{"formula": "PdBiSb", "sg": "P4/nmm", "xc": "r²SCAN+rVV10", "Fermi-level density of states [per eV per atom]": 0.29}
{"formula": "hexagonal Ba2 Mn2 O1 Sb2", "sg": "P6_3/mmc", "xc": "r²SCAN+rVV10", "Vzz at the Mn nucleus [×10²¹ V/m²]": -4.01, "Mn quadrupolar asymmetry parameter ηQ": 0.02, "unsigned quadrupole coupling constant (QCC) of Mn [MHz]": 32.0, "max. NQR freq. (Mn) [MHz]": 9.60, "Vzz at the Sb nucleus [×10²¹ V/m²]": -8.72, "Sb quadrupolar asymmetry parameter ηQ": 0.01}
{"formula": "orthorhombic Al1 Ba2 K1 Te4", "sg": "Pnma", "xc": "r²SCAN+rVV10", "volume per atom [Å^3/atom]": 37.2}
{"formula": "rhombohedral Ca1 I8 Rb6", "sg": "R-3", "xc": "r²SCAN+rVV10 shifted to the HSE06 gap", "RI (long-wavelength limit)": 1.76, "electronic part of the relative permittivity (εel)": 3.11, "refractive index at 589 nm": 1.80, "zero-frequency electronic birefringence Δn(0)": 0.003, "optical anisotropy Δn (589 nm)": 0.003, "Abbe number": 26}
{"formula": "elpasolite Cs2KTbCl6", "xc": "r²SCAN+rVV10", "ratio of bulk to shear moduli (K/G)": 2.24, "longitudinal elastic wave velocity (vl) [km/s]": 3.20, "shear sound velocity [km/s]": 1.69, "Debye sound velocity vD [km/s]": 1.89, "Debye temperature [K]": 173, "theoretical minimum κL [W m⁻¹ K⁻¹]": 0.35}
{"formula": "CsBe2VCl8", "sg": "R-3", "xc": "r²SCAN+U+rVV10", "volume per atom [Å^3/atom]": 23.3}
{"formula": "diamond-cubic Ge", "sg": "Fd-3m", "case": "carbon–sulfur defect pair (C_Ge–S_Ge)", "xc": "HSE06 hybrid DFT", "association energy for C_Ge (q = 0) + S_Ge (q = +1) -> (C_Ge–S_Ge) (q = +1) (energy cost of separating the pair) [eV]": 0.57, "association energy for C_Ge (q = 0) + S_Ge (q = 0) -> (C_Ge–S_Ge) (q = 0) (energy cost of separating the pair) [eV]": 0.76}
{"formula": "orthorhombic Ag1 Au4 Cu3", "sg": "Pmma", "xc": "r2SCAN meta-GGA", "ε′(633 nm)": -11, "imaginary part of the dielectric function at 633 nm": 9.2}
{"formula": "TiO2-OI", "sg": "Pbca", "xc": "r²SCANh, of the electrons alone, at long wavelengths", "birefringence Δn": 0.072, "refr. index": 2.569, "measured": "size of the birefringence 0.117 (brookite, single crystal, at 589 nm), refractive index 2.6 (brookite, at 589 nm, single value)"}
{"formula": "Ti3MoZn2", "sg": "P4/mmm", "xc": "r2SCAN meta-GGA", "plasma energy [eV]": 3.45, "Fermi velocity vF (rms) [×10⁵ m/s]": 2.92, "electrical resistivity times electron MFP [×10⁻¹⁶ Ω m²]": 13.2, "lowest plasma frequency ωp [eV]": 2.42, "highest plasma frequency ωp in any direction [eV]": 3.86, "resistivity–mean free path product along the best axis [×10⁻¹⁶ Ω m²]": 10.6}
{"formula": "AgAlI4", "sg": "I-4", "xc": "r2SCAN meta-GGA", "total magnetic moment per atom [μB per atom]": 0.00}
{"formula": "cubic C", "sg": "Fd-3m", "case": "arsenic–beryllium defect pair (As_C–Be_C)", "xc": "HSE06 hybrid DFT", "association energy for As_C (q = +1) + Be_C (q = 0) -> (As_C–Be_C) (q = +1) (energy cost of separating the pair) [eV]": 2.74, "association energy for As_C (q = +1) + Be_C (q = -1) -> (As_C–Be_C) (q = 0) (energy cost of separating the pair) [eV]": 2.20, "association energy for As_C (q = +1) + Be_C (q = -2) -> (As_C–Be_C) (q = -1) (energy cost of separating the pair) [eV]": 2.33}
{"formula": "amorphous ZnO–Ga2O3–In2O3 (77.3 mol% ZnO, 16 mol% Ga2O3, 6.7 mol% In2O3)", "xc": "r²SCAN with HSE06's shift", "remark": "a learned potential made the glass", "refractive index at 633 nm": 2.035}
{"formula": "orthorhombic Cu2 Pd1 Pt1", "sg": "Cmmm", "xc": "r2SCAN meta-GGA", "elastic constant C44 [GPa]": 101, "elastic constant C55 [GPa]": 58.8, "elastic constant C66 [GPa]": 100}
{"formula": "PbFCl-type NdOCl", "case": "interstitial hydrogen atom (H_i)", "xc": "DD-RSH-CAM", "remark": "4f levels left out", "transition level (−/+) above Ev [eV]": 4.90, "transition level (−/+) below Ec [eV]": 2.34}
{"formula": "rhombohedral Cl1 F1 I1 U1", "sg": "R3m", "xc": "r²SCAN+rVV10", "Bader partial charge averaged over U sites [e]": 2.15, "Bader partial charge averaged over I sites [e]": -0.60, "Bader partial charge averaged over Cl sites [e]": -0.73, "Bader partial charge averaged over F sites [e]": -0.82}
{"formula": "tetragonal Al3 Ba1 Ge1", "sg": "I4mm", "xc": "r2SCAN meta-GGA", "ρλ product along the least favorable axis [×10⁻¹⁶ Ω m²]": 27.7}
{"formula": "cubic Cd1 F6 Pa1", "sg": "Fm-3m", "xc": "r2SCAN meta-GGA", "volume per atom [Å^3/atom]": 21.6}
{"formula": "tetragonal Rh5 Y4 Zr1", "sg": "P4/mmm", "xc": "r2SCAN meta-GGA", "nearest-neighbour Zr–Rh distance [angstrom]": 2.82, "nearest-neighbour Y–Rh distance [angstrom]": 2.93}
{"formula": "La2YB10O19", "sg": "C2", "xc": "r2SCAN meta-GGA", "nearest-neighbour B–O distance [angstrom]": 1.33, "nearest-neighbour La–O distance [angstrom]": 2.33, "nearest-neighbour Y–O distance [angstrom]": 2.33}
{"formula": "Y4MgNi", "sg": "F-43m", "xc": "r2SCAN meta-GGA", "density ρ [g cm⁻³]": 4.52}
{"formula": "RbFeMo2O8", "sg": "P-3", "xc": "r²SCAN with spin–orbit coupling", "magnetocrystalline anisotropy energy per unit volume [MJ/m³]": -0.17, "magnetic anisotropy ΔE [meV per magnetic atom]": -0.22}
{"formula": "Ga2Si2O7", "sg": "P21/c", "case": "V on Ga's site", "xc": "r²SCAN with HSE06 band edges", "zero-phonon energy for hole capture at a centre of charge 0 [eV]": 2.95, "relaxation energy for hole capture in charge state 0 [eV]": 1.08, "average phonon energy for hole capture in charge state 0 [meV]": 95, "lower bound on the Huang–Rhys factor S for hole capture in charge state 0": 11.3, "classical hole capture barrier from the configuration coordinate diagram (initial charge 0) [eV]": 0.82, "emission maximum assuming radiative hole capture by a center of charge 0 [eV]": 1.87}
{"formula": "orthorhombic Au1 Ir1 Ta1", "sg": "Imm2", "xc": "r2SCAN meta-GGA", "hyperbolic bandwidth [eV]": 0.18, "mean imaginary dielectric constant ε₂ due to interband transitions at wavelengths of 800 to 2500 nm": 18}